Calculated properties

Crystal	Symmetry	Case	Theory	Remark	Surface energy [J/m2]
In2TeSe	R3m	(01-18) surface	DFT-r2SCAN	may be polar	0.32
niobium sulfide NbS2	#166	(01-18) facet, terminated by S (out of NbS2), with NbS (out of NbS2) and NbS2 beneath	r²SCAN+rVV10	-	0.41
scandium iron zinc carbide Sc2FeZnC	#123	(110) facet, terminated by a half-occupied layer of Sc, with FeZnC beneath	DFT-r2SCAN	-	2.16
lithium uranium nitride LiUN2	#141	(001) facet, 11.0 Å thick layer	DFT-r2SCAN	doubtful: it includes the strain energy of another functional's geometry	0.81
HfZr2Ga2 intermetallic	#127	(100) facet, 3.6 Å thick layer	SevenNet-l3i5 (machine-learned potential)	-	1.85
LuFe2CrO6	R3	(10-14) surface	r²SCAN+U	may be polar	1.68
Rh5Zn2In5 intermetallic	#31	(010) facet	r²SCAN+rVV10	-	1.15
Cu3Sn intermetallic	#194	(11-20) facet, 8.2 Å thick layer	DFT-PBEsol	-	1.25
(110) Ga2 Se2 Te1 surface	#109	terminated by a half-occupied layer of Se, with Ga beneath	r²SCAN+rVV10	-	0.54
CuWO4	P-1	(001) surface, ending in half a plane of O over WO2	DFT-r2SCAN	-	0.55
calcium bismuth vanadium oxide CaBiVO5	#61	(011) facet, O-terminated, with CaV beneath	DFT-r2SCAN	-	0.80
potassium copper fluoride K2CuF4	#64	(100) facet, F-terminated, with K beneath	DFT-r2SCAN	-	0.22
(12-32) Cs1 Ge1 H3 surface	#160	-	r²SCAN+rVV10	-	0.20
(001) marcasite-type RuSb2 surface	#58	-	DFT-r2SCAN	-	1.31
Lu2ReRu3	P63/mmc	(10-11) surface	DFT-r2SCAN	-	2.32
sodium oxide Na2O	#225	(331) facet	DFT-r2SCAN	-	0.59